r2SCAN+rVV10 run on Ba2PI in R-3m finished: energy above hull = 0.0 meV/atom, cohesive energy = 4.07 eV/atom, density = 4.50 g/cm³, formation energy with spin-orbit coupling = -1.705 eV/atom; vs experiment: density 4.48 g/cm³ (anti-α-NaFeO2 type)
r2SCAN+U run on Ag3MnF7 in Cm finished: energy above hull = 55 meV/atom, density = 5.58 g/cm³
r2SCAN+U run on BaSrMnWO6 in F-43m finished: energy above hull = 19 meV/atom, density = 6.89 g/cm³
r2SCAN+rVV10 run on Cs2HgBiH in P21/m finished: energy above hull = 14 meV/atom, cohesive energy = 1.81 eV/atom, density = 5.83 g/cm³, formation energy with spin-orbit coupling = -0.390 eV/atom
r²SCAN run on RhPaTiO6 in P42nm finished: energy above hull = 57 meV/atom, cohesive energy = 6.52 eV/atom, density = 7.30 g/cm³, formation energy with spin-orbit coupling = -2.812 eV/atom
r2SCAN+U run on K2VCl4F2 in C2/m finished: energy above hull = 14 meV/atom, density = 2.56 g/cm³
r2SCAN+U run on MnSiO3 in Pbcn finished: energy above hull = 6 meV/atom, density = 3.73 g/cm³; vs experiment: MnSiO3 (rhodonite, P-1): density 3.57 g/cm³ (natural mineral, Honshu, may contain Ca)
r2SCAN+rVV10 run on C5H12BrNO in P21/m finished: energy above hull = 155 meV/atom, cohesive energy = 4.07 eV/atom, density = 1.59 g/cm³
r2SCAN+rVV10 run on C9H12N2O in P21 finished: energy above hull = 115 meV/atom, cohesive energy = 4.77 eV/atom, density = 1.37 g/cm³
r2SCAN+rVV10 run on KAgHg2Cl6 in C2/c finished: energy above hull = 21 meV/atom, cohesive energy = 2.44 eV/atom, density = 4.75 g/cm³, formation energy with spin-orbit coupling = -1.092 eV/atom
r²SCAN run on RbSeF6 in R-3m finished: energy above hull = 37 meV/atom, cohesive energy = 3.15 eV/atom, density = 3.59 g/cm³
r²SCAN run on AcPuPO2 in Cmcm finished: energy above hull = 23 meV/atom, cohesive energy = 6.00 eV/atom, density = 9.15 g/cm³, formation energy with spin-orbit coupling = -2.863 eV/atom
r2SCAN+rVV10 run on C7H5Br2NS in P21/c finished: energy above hull = 305 meV/atom, cohesive energy = 4.73 eV/atom, density = 2.26 g/cm³
r2SCAN+rVV10 run on CsAgSnBr6 in P312 finished: energy above hull = 84 meV/atom, cohesive energy = 2.77 eV/atom, density = 4.02 g/cm³, formation energy with spin-orbit coupling = -0.953 eV/atom
r²SCAN run on YbPdF4 in I4/mcm finished: energy above hull = 132 meV/atom, cohesive energy = 4.58 eV/atom, density = 7.21 g/cm³, formation energy with spin-orbit coupling = -2.985 eV/atom
r2SCAN+rVV10 run on Cs2RbOCl in Cmcm finished: energy above hull = 25 meV/atom, cohesive energy = 2.93 eV/atom, density = 4.12 g/cm³